Computed values

Within r2SCAN + SOC, tetragonal CaLa3Co8P8 (P4/mmm) is found to have a magnetic anisotropy energy density of -0.69 MJ/m³ and a spin magnetisation of 0.11 T.
Within r2SCAN + SOC, tetragonal Ti2MnPt2CuGa2 (P-4m2) is found to have a magnetic anisotropy energy density of 1.23 MJ/m³ and a magnetic anisotropy ΔE of 0.89 meV per magnetic atom.
Within r2SCAN + SOC, monoclinic In2V2O7 (Cm) is found to have a magnetic anisotropy energy density of 0.0030 MJ/m³, a magnetic anisotropy ΔE of 0.0014 meV per magnetic atom and a spin magnetisation of 0.16 T.
hexagonal Mo2Co3Ga (P6_3/mmc) was studied in r2SCAN + SOC, where its magnetic anisotropy energy density equals -2.01 MJ/m³, its magnetic anisotropy ΔE equals -0.32 meV per magnetic atom and its spin magnetisation equals 0.93 T.